RuTa2(P2O7)3 in P21/c, No. 14 was studied in r2SCAN with spin–orbit coupling, where its spin-orbit-induced spin splitting in the valence band equals 0.00 meV, its valence-band linear Rashba/Dresselhaus spin-splitting coefficient equals 0.00 eV Å, its spin-splitting energy ΔE (CB) equals 0.00 meV and its CB spin-splitting coefficient α equals 0.00 eV Å. Within r2SCAN with spin–orbit coupling, Sr3ZnSi2 in P21/c, No. 14 is found to have a spin-orbit-induced spin splitting in the valence band of 0.00 meV, a valence-band linear Rashba/Dresselhaus spin-splitting coefficient of 0.00 eV Å, a spin-splitting energy ΔE (CB) of 0.00 meV and a CB spin-splitting coefficient α of 0.00 eV Å.